First-principles data

## Mo5Cr (Cmmm)
r2SCAN meta-GGA results
single-crystal elastic constant C11: 404 GPa
single-crystal elastic constant C12: 199 GPa
single-crystal elastic constant C13: 139 GPa
single-crystal elastic constant C22: 389 GPa
single-crystal elastic constant C23: 133 GPa
single-crystal elastic constant C33: 457 GPa

## EuB6 (Pm-3m)
r2SCAN meta-GGA results
single-crystal elastic constant C11: 455 GPa
single-crystal elastic constant C12: 8.6 GPa
single-crystal elastic constant C44: 72.6 GPa
measured: C11 = 415 GPa (single crystal, 200 K, ultrasonic), C12 = 42 GPa (single crystal, 200 K, ultrasonic), C44 = 60 GPa (single crystal, 200 K, ultrasonic)

## Sc(NH3)Cl3 (P-1)
r2SCAN+rVV10 results
single-crystal elastic constant C24: -2.8 GPa
single-crystal elastic constant C25: -2.6 GPa
single-crystal elastic constant C26: 4.2 GPa
single-crystal elastic constant C34: 0.1 GPa
single-crystal elastic constant C35: -5.4 GPa
single-crystal elastic constant C36: 1.3 GPa

## RaLu2F8 (C2/m)
r2SCAN meta-GGA results
single-crystal elastic constant C44: 41.2 GPa
single-crystal elastic constant C55: 46.9 GPa
single-crystal elastic constant C66: 23.9 GPa
single-crystal elastic constant C15: 0.0 GPa
single-crystal elastic constant C25: -16.4 GPa
single-crystal elastic constant C35: -15.9 GPa

## Ge2WF8 (P-1)
r2SCAN+U+rVV10 results
single-crystal elastic constant C11: 29.7 GPa
single-crystal elastic constant C12: 11.1 GPa
single-crystal elastic constant C13: 8.0 GPa
single-crystal elastic constant C22: 53.5 GPa
single-crystal elastic constant C23: 30.7 GPa
single-crystal elastic constant C33: 45.4 GPa

## AlVMoO6 (P42nm)
r2SCAN+U results
single-crystal elastic constant C11: 355 GPa
single-crystal elastic constant C12: 214 GPa
single-crystal elastic constant C13: 176 GPa
single-crystal elastic constant C33: 416 GPa
single-crystal elastic constant C44: 148 GPa
single-crystal elastic constant C66: 233 GPa

## Rh4Si3As (Pm)
r2SCAN meta-GGA results
single-crystal elastic constant C44: 109 GPa
single-crystal elastic constant C55: 109 GPa
single-crystal elastic constant C66: 92.1 GPa
single-crystal elastic constant C15: -0.5 GPa
single-crystal elastic constant C25: -1.3 GPa
single-crystal elastic constant C35: 7.2 GPa

## VB (Pnma)
r2SCAN meta-GGA results
single-crystal elastic constant C44: 248 GPa
single-crystal elastic constant C55: 240 GPa
single-crystal elastic constant C66: 291 GPa

## CuTa2O6 (P-1)
r2SCAN meta-GGA results
single-crystal elastic constant C44: 72.2 GPa
single-crystal elastic constant C55: 52.5 GPa
single-crystal elastic constant C66: 53.7 GPa
single-crystal elastic constant C14: 9.3 GPa
single-crystal elastic constant C15: 38.5 GPa
single-crystal elastic constant C16: 13.9 GPa

## Ru2AlP (Cmcm)
r2SCAN meta-GGA results
single-crystal elastic constant C44: 131 GPa
single-crystal elastic constant C55: 118 GPa
single-crystal elastic constant C66: -1.3 GPa

## Sr3In2GeSi (Imm2)
r2SCAN meta-GGA results
single-crystal elastic constant C11: 103 GPa
single-crystal elastic constant C12: 16.6 GPa
single-crystal elastic constant C13: 21.3 GPa
single-crystal elastic constant C22: 66.5 GPa
single-crystal elastic constant C23: 21.5 GPa
single-crystal elastic constant C33: 92.0 GPa

## Y2Ni2Pd (Immm)
r2SCAN meta-GGA results
single-crystal elastic constant C11: 144 GPa
single-crystal elastic constant C12: 107 GPa
single-crystal elastic constant C13: 78.7 GPa
single-crystal elastic constant C22: 115 GPa
single-crystal elastic constant C23: 85.7 GPa
single-crystal elastic constant C33: 143 GPa

## CeMoBO6 (P21/c)
r2SCAN+U results
single-crystal elastic constant C11: 168 GPa
single-crystal elastic constant C12: 37.5 GPa
single-crystal elastic constant C13: 67.5 GPa
single-crystal elastic constant C22: 136 GPa
single-crystal elastic constant C23: 73.1 GPa
single-crystal elastic constant C33: 166 GPa

## CsIn5S8 (C2/m)
r2SCAN meta-GGA results
single-crystal elastic constant C11: 95.9 GPa
single-crystal elastic constant C12: 35.2 GPa
single-crystal elastic constant C13: 22.4 GPa
single-crystal elastic constant C22: 94.0 GPa
single-crystal elastic constant C23: 19.5 GPa
single-crystal elastic constant C33: 71.0 GPa

## Mg2CdTeSe2 (Cmc21)
r2SCAN+rVV10 and r2SCAN results
single-crystal elastic constant C44: 12.9 GPa
single-crystal elastic constant C55: 12.8 GPa
single-crystal elastic constant C66: 14.5 GPa

## AgFe(SeO3)2 (Pna21)
r2SCAN+U results
single-crystal elastic constant C11: 80.1 GPa
single-crystal elastic constant C12: 44.3 GPa
single-crystal elastic constant C13: 45.5 GPa
single-crystal elastic constant C22: 128 GPa
single-crystal elastic constant C23: 31.0 GPa
single-crystal elastic constant C33: 63.0 GPa